DFT results

When WRh5Ga4 [P4/mmm] is calculated with r²SCAN, the mean ε2 over 800–2500 nm (interband only, no Drude term) is 35.
When ordered Hf0.25Ti0.75Mn [P4/mmm] is calculated with r²SCAN, the mean ε2 over 800–2500 nm (interband only, no Drude term) is 21.
We ran r²SCAN on Li2Sm2Ge3 [Cmcm] and found that its mean ε2 over 800–2500 nm (interband only, no Drude term) is 21.
We ran r²SCAN on HoOsB4 [Pbam] and found that its mean ε2 over 800–2500 nm (interband only, no Drude term) is 20.
We ran r²SCAN on Sc3NiRh2Ga3 [P-62m] and found that its mean ε2 over 800–2500 nm (interband only, no Drude term) is 41.
We ran r²SCAN on SrYSn6 [P4/mmm] and found that its mean ε2 over 800–2500 nm (interband only, no Drude term) is 67.
We ran r²SCAN on BaRh2B2N [I4/mmm] and found that its mean ε2 over 800–2500 nm (interband only, no Drude term) is 11.
We ran r²SCAN on CaLaPdGe2 [C2/m] and found that its mean ε2 over 800–2500 nm (interband only, no Drude term) is 22.
When Zr2TiAuC [P4/mmm] is calculated with r²SCAN, the mean ε2 over 800–2500 nm (interband only, no Drude term) is 19.
We ran r²SCAN on ordered CaGe0.5Si0.5 [P2_1/m] and found that its mean ε2 over 800–2500 nm (interband only, no Drude term) is 6.8.
We ran r²SCAN on TiVS2 [Pmma] and found that its mean ε2 over 800–2500 nm (interband only, no Drude term) is 17.
We ran r²SCAN on Zr2Ni4ZnAl [P-3m1] and found that its mean ε2 over 800–2500 nm (interband only, no Drude term) is 30.